Computed values

Nd₂MoC₂ (#136) | r2SCAN meta-GGA | enthalpy of formation -0.3 eV per atom
SrPdPt2Ga2 (P-3m1) | r2SCAN meta-GGA | small-sphere absorption in water over the 400–700 nm range 22 μm²/μm³ | small-sphere absorption in water over the 700–1350 nm range 5.0 μm²/μm³
Ag₈GeS₆ (#31) | r2SCAN shifted to the HSE06 gap | computed optical absorption onset relative to Eg 0.07 eV | direct-transition absorption onset at α = 10 × 10⁴ cm⁻¹ 2.85 eV | direct optical absorption coefficient α at λ = 589 nm 5.8 per μm | ideal solar cell efficiency η (thickness L = 0.5 μm, direct absorption) 30.5 %
monoclinic HfO₂, Ba_Hf-S_O | PBE0 (remark: Ba_Hf–S_O(+4) may not be converged; the host may rearrange around Ba_Hf(0)) | E_bind (isolated defects minus complex) for (Ba_Hf-S_O)⁺⁴ formed from Ba_Hf⁰ + S_O⁺⁴ 4.07 eV
AlAs₁₋ₓPₓ (x = 0.1875)/Ge heterojunction on a (110) Ge substrate | HSE06 + spin-orbit coupling (remark: this method failed a lab check: barrier for electrons) | conduction-band offset (Ge minus AlAs₀.₈₁₂₅P₀.₁₈₇₅) 0.068 eV
Zr₂NbTe₄ (#12) | r2SCAN+rVV10 | ⟨q_Bader⟩(Zr) 1.53 e | ⟨q_Bader⟩(Nb) 1.04 e | ⟨q_Bader⟩(Te) -1.03 e
InScZnO4 (R3m), +2% biaxial strain in the (0001) plane | DFT (PBEsol) | electron effective mass 0.25 m_0
SrIrGa₃Al (#51) | r2SCAN meta-GGA | closest Ir–Al contact distance 2.36 Å | closest Ir–Ga contact distance 2.63 Å | closest Sr–Ir contact distance 3.12 Å
YCuSi (#194) | r2SCAN meta-GGA | enthalpy of formation -0.7 eV per atom
Pt₂PdZn₄ (#139) | optB86b-vdW | enthalpy of formation -0.5 eV per atom
Zn₅Te₄S (#44), point defect F_S, in the growth that favours it most | r2SCAN+rVV10 with HSE06 band edges | formation energy in the +1 charge state with the Fermi level at the valence band maximum 0.24 eV | formation energy in the 0 charge state with the Fermi level at the valence band maximum 1.74 eV | formation energy in the -1 charge state with the Fermi level at the valence band maximum 2.37 eV
BaSr₂Zn₂Ga₂ (#166) | r2SCAN+rVV10 | unscreened intraband plasma energy 3.06 eV | smallest eigenvalue of the unscreened plasma frequency tensor 2.02 eV | lowest volume plasmon energy Ep 2.84 eV | optical transparency window width ΔE above the plasmon 0.00 eV | localised surface plasmon Q factor (−ε1/ε2) for 633 nm light 0.99 | solar absorptance at zero transmittance 41 %